Within r2SCAN, BeHgC₂N₄ (C222) is found to have a unit cell volume of 209.7 Å³ and a number of atoms in the cell of 16.
MoF₅ (C2/m) was studied in HSEsol (remark: it relaxed far from the starting structure), where its volume of the conventional unit cell (48 atoms) equals 883.7 Å³ and its volume per atom equals 18.41 Å³.
MgMnCo4 (F-43m) was studied in r2SCAN, where its conventional cell volume (Z = 4) equals 304.8 Å³ and its volume per atom equals 12.70 Å³.
Within PBEsol, KVOSe (Pmm2) is found to have a cell volume V of 88.89 Å³ and a number of formula units Z of 1.
Within rVV10, alpha-HgS is found to have a volume of the conventional unit cell (Z = 3) of 150.5 Å³ and a volume per atom of 25.08 Å³.
Within r²SCAN+rVV10, Tl₂TiO₃ (Pnma) is found to have a cell volume of 446.9 Å³, a number of atoms in the cell of 24 and a volume per atom of 18.62 Å³.
KBe2BO3F2 (R32) was studied in PBEsol, where its volume of the conventional unit cell (hexagonal axes) equals 319.9 Å³ and its number of atoms in the cell equals 27.
Within PBEsol, at 300 K with vibrations, on the crystal relaxed again in that, rhombohedral LaAlO3 (R-3c) is found to have a unit-cell volume (hexagonal axes, Z = 6) of 327.9 Å³.
Within PET-OMat-S (machine-learned potential), La₂ScTiO₆ (P4/mmm) is found to have a unit-cell volume of 129.7 Å³, a number of formula units Z of 1 and a volume per atom of 12.97 Å³.
SnCd₄Se₂Te₃ (R3m) was studied in PBEsol, where its volume of the conventional unit cell (hexagonal axes, Z = 3) equals 773.7 Å³.
cubic perovskite KUO₃ was studied in r²SCAN+U, where its unit cell volume (5 atoms) equals 79.95 Å³.
Co₂NiGa (F-43m) was studied in r²SCAN+rVV10, where its unit cell volume (Z = 4) equals 183.8 Å³.
wurtzite AlN (P63mc) was studied in MEAM (force field), where its volume of the conventional unit cell equals 41.76 Å³, its number of formula units Z equals 2 and its volume per atom equals 10.44 Å³.
CdO (Fm-3m) was studied in PBEsol, where its cell volume equals 104.0 Å³, its number of atoms in the cell equals 8 and its volume per atom equals 13.00 Å³.
PbFeBO₄ (Pnma) was studied in PBE+U, where its cell volume V equals 369.6 Å³, its number of atoms in the cell equals 28 and its volume per atom equals 13.20 Å³.
Within PBE, Hf₂Ti₃CN₄ (R3m) is found to have a volume of the conventional unit cell (hexagonal axes, Z = 3) of 318.4 Å³.
Ca₂PtPd (Fm-3m) was studied in OFR2, where its unit-cell volume equals 329.3 Å³ and its number of atoms in the cell equals 16.
TiV₂C (Cmcm) was studied in PET-OMat-S (machine-learned potential), where its cell volume equals 185.9 Å³ and its number of formula units Z equals 4.
Sr3CaHfO6 (R-3c) was studied in r2SCAN, where its cell volume (hexagonal axes) equals 1001 Å³ and its number of atoms in the cell equals 66.
Sb₂TeO₆ (Aea2) was studied in r2SCAN, where its cell volume V (Z = 4) equals 487.8 Å³.
Within r2SCAN, PbGe₃Te₄ (Cm) is found to have a unit cell volume of 478.0 Å³ and a number of atoms in the cell of 16.
K₂S₃ (Cmc2₁) was studied in PBE, where its cell volume (20 atoms) equals 564.3 Å³.
Within r2SCAN, MoO (I4₁/amd) is found to have a cell volume V (Z = 48) of 1165 Å³.
Within PBE, Sr₃Al₂Si₄ (P-3m1) is found to have a unit cell volume of 219.0 Å³ and a number of formula units Z of 1.
Within r²SCANh, PtSiS (P2₁/c) is found to have a volume of the conventional unit cell (Z = 8) of 394.6 Å³ and a volume per atom of 16.44 Å³.
SeO2 (Ama2) was studied in PBEsol, where its unit cell volume equals 176.8 Å³, its number of atoms in the cell equals 12 and its volume per atom equals 14.74 Å³.
Ta2NbAl9 (Fmmm) was studied in PBE, where its unit cell volume equals 767.7 Å³, its number of formula units Z equals 4 and its volume per atom equals 15.99 Å³.
NH₄At (Imm2) was studied in PET-MAD-S 1.6 (machine-learned potential), where its unit cell volume (12 atoms) equals 214.7 Å³.
Within PET-OMat-S (machine-learned potential), SrMgIn₃ (F222) is found to have a cell volume V (20 atoms) of 576.4 Å³.
La2AuZn (P4/mmm) was studied in PET-OMat-S (machine-learned potential), where its conventional cell volume (Z = 1) equals 107.2 Å³.
AgHgPO4 (Pc) was studied in PBEsol, where its cell volume equals 215.8 Å³ and its number of atoms in the cell equals 14.
TaO (Pm-3m) was studied in r2SCAN, where its cell volume (6 atoms) equals 74.52 Å³.